DFT results

r²SCAN run on HfRuRhIn (No. 216) finished: min. optical phonon freq. at Γ (imag. as negative) = 155.2 cm^-1
HSE run on B11 TiAu finished: min. optical phonon freq. at Γ (imag. as negative) = 106.0 cm^-1
r²SCAN run on CdHfN2 (No. 166) finished: min. optical phonon freq. at Γ (imag. as negative) = 66.54 cm^-1
GGA-PBEsol run on RbCa2Cl5 (Immm), at 3 GPa finished: min. optical phonon freq. at Γ (imag. as negative) = 65.98 cm^-1, orientationally averaged electronic relative permittivity εr,∞ = 3.156, n∞ (orientational average) = 1.776
HSE run on Ti3ZnC (Pm-3m) finished: min. optical phonon freq. at Γ (imag. as negative) = 169.5 cm^-1
HSE12s run on K4H4TeSSe2 (Cm) finished: min. optical phonon freq. at Γ (imag. as negative) = 36.30 cm^-1
PET-OMAD-S (machine-learned potential) run on Ti2S (No. 194), on the lattice of Hf2S finished: min. optical phonon freq. at Γ (imag. as negative) = 88.20 cm^-1
PET-OMat-S (machine-learned potential) run on TaTiCoIn (No. 99) finished: min. optical phonon freq. at Γ (imag. as negative) = 84.32 cm^-1
HSE run on LaPdAg2 (No. 160) finished: min. optical phonon freq. at Γ (imag. as negative) = 51.45 cm^-1
r2SCAN+D3(BJ) run on NaHTe (No. 11) finished: min. optical phonon freq. at Γ (imag. as negative) = 36.64 cm^-1, orientationally averaged electronic relative permittivity εr,∞ = 4.250, n∞ (orientational average) = 2.061
r²SCAN run on YSc2As3 (No. 139) finished: min. optical phonon freq. at Γ (imag. as negative) = 87.59 cm^-1
rVV10 run on TiZr2S2Se4 (No. 12), +2.25% biaxial strain in the (010) plane, other dimensions held finished: min. optical phonon freq. at Γ (imag. as negative) = -103.3 cm^-1
r²SCAN run on YSi2 (P6/mmm) finished: min. optical phonon freq. at Γ (imag. as negative) = 134.3 cm^-1
Vashishta (force field) run on carborundum (SiC) (No. 156), -1.5% uniaxial strain along [11-20] finished: min. optical phonon freq. at Γ (imag. as negative) = 150.7 cm^-1
r²SCAN run on Na2SbInTe4 (P2/m) finished: min. optical phonon freq. at Γ (imag. as negative) = 39.60 cm^-1
GGA-PBEsol run on MgScNO (No. 51) finished: min. optical phonon freq. at Γ (imag. as negative) = 125.4 cm^-1, orientationally averaged electronic relative permittivity εr,∞ = 5.038, n∞ (orientational average) = 2.244
r²SCAN run on GdTeSe2O (No. 129) finished: min. optical phonon freq. at Γ (imag. as negative) = 37.16 cm^-1
GGA-PBEsol run on AuBO2 (No. 9) finished: min. optical phonon freq. at Γ (imag. as negative) = 78.86 cm^-1
GGA-PBEsol run on KNa2LaI6 (No. 146), +1% biaxial strain in the (0001) plane finished: min. optical phonon freq. at Γ (imag. as negative) = 27.35 cm^-1, orientationally averaged electronic relative permittivity εr,∞ = 3.525, n∞ (orientational average) = 1.877, signed birefringence (nε − nω) = 0.008
WC run on HfZnIn2 (P4/mmm) finished: min. optical phonon freq. at Γ (imag. as negative) = 102.9 cm^-1
HSE run on AuBiOTe (Cmme) finished: min. optical phonon freq. at Γ (imag. as negative) = -29.83 cm^-1
GGA-PBEsol run on ordered Mg0.75Hg0.25Te (No. 215), at 2 GPa finished: min. optical phonon freq. at Γ (imag. as negative) = 21.60 cm^-1
SevenNet-l3i5 (machine-learned potential) run on Zr6CdGa (No. 200) finished: min. optical phonon freq. at Γ (imag. as negative) = 67.52 cm^-1
SevenNet-l3i5 (machine-learned potential) run on Ti3Ir2In3 (P-62m) finished: min. optical phonon freq. at Γ (imag. as negative) = 48.75 cm^-1
r²SCAN run on LiAl2NbO6 (No. 146) finished: min. optical phonon freq. at Γ (imag. as negative) = 233.7 cm^-1, orientationally averaged electronic relative permittivity εr,∞ = 3.894, n∞ (orientational average) = 1.973, signed birefringence (nε − nω) = -0.091
r²SCAN run on ordered Mo0.5W0.5Al2 (No. 65) finished: min. optical phonon freq. at Γ (imag. as negative) = -156.0 cm^-1
GGA-PBEsol run on Rb3K3TeS2Se3 (No. 146), +1.5% uniaxial strain along [1-100] finished: min. optical phonon freq. at Γ (imag. as negative) = 26.52 cm^-1
optB88-vdW run on tricopper germanide (Cu3Ge) (No. 221) finished: min. optical phonon freq. at Γ (imag. as negative) = 119.4 cm^-1
GGA-PBEsol run on Ba2CoB2O6 (No. 12) (remark: not the ground state) finished: min. optical phonon freq. at Γ (imag. as negative) = -317.9 cm^-1
r²SCAN run on Ba3MoO6 (C2/m) finished: min. optical phonon freq. at Γ (imag. as negative) = 68.36 cm^-1, orientationally averaged electronic relative permittivity εr,∞ = 4.468, n∞ (orientational average) = 2.114
MACE-MPA-0 (machine-learned potential) run on IrNiCu (P3m1), on the lattice of CoNiCu finished: min. optical phonon freq. at Γ (imag. as negative) = 114.4 cm^-1
HSE06+D3 run on ordered Ga0.5Al0.5S (No. 187) finished: min. optical phonon freq. at Γ (imag. as negative) = 15.99 cm^-1